Calculated properties

We ran optB88-vdW on Sc2S2Se (space group Immm) and found that its average electron effective mass is 0.47 m_e.

We ran PBEsol+D3 on the (11-20) face of Hg2NaRbBr6 (space group R-3, rhombohedral) (3.6 Å slab) (remark: doubtful: the cells may differ in a second way, such as a distortion that only some of them made, so their differences needn't come from the stated change) and found that its surface electron affinity is 3.27 eV.

When Be3CaO4 (space group Pmn21, orthorhombic) is calculated with HSE06, the calculated energy band gap is 6.38 eV.

When TiCr3Li3O8 (space group R-3m, rhombohedral) is calculated with r2SCAN with spin–orbit coupling, the Cr orbital moment for magnetization along [0.50 1 0.02] is -0.023 μ_B.